Simulation summary

compound	space group	system	functional	remark	result
CaF2	Fm-3m	La on Ca's site next to interstitial H	PBE0	the host may rearrange around La_Ca–H_i(-1)	(0/−1) level relative to the valence band maximum 9.30 eV
HfPdNiGa	F-43m	-	HSE06 hybrid DFT	-	average DOS within approximately ±0.2 eV of the Fermi level 0.458 states/eV per atom; Fermi-surface average of vF 5.132 10⁵ m/s
CaY3Pt4Zn2	C2	-	DFT (PBEsol)	-	lowest zone-center optical phonon frequency (negative if imaginary) 75.37 cm-1
Ba2GaMoO6	I4/mmm	-	r2SCAN+U	-	first-order pressure coefficient of the electronic gap -10.7 meV/GPa; calculated change in band gap per unit volumetric strain 1.74 eV; calculated change in the smallest direct energy gap per unit volumetric strain 1.77 eV; relative change in magnetic moment per unit volumetric strain, (dM/M)/(dV/V) 0.38; bulk modulus (K) 163 GPa
ZnV2O6	Pbcn	Ni on Zn's site	r2SCAN with HSE06 band edges	-	free-to-bound emission linewidth at 300 K (electron capture in charge state +1) 0.53 eV
Ba3CrO6	Cmc2_1	-	r2SCAN meta-GGA	-	E(VB) − E(VB−1) 0.21 eV
Sc4Ge3	I-43d	indium substituting for germanium (In(Ge)), sublattice concentration 1/12	r2SCAN meta-GGA	-	lattice parameter a 8.300 Å; average distance from the dopant site to its 8 nearest neighbors 2.958 Å; change in cell volume per atom 1.601 %
FeSbO2Cl	P1	-	r2SCAN+U+rVV10	-	closest Sb–O contact distance 2.02 Å; closest Fe–O contact distance 2.08 Å; closest Fe–Cl contact distance 2.43 Å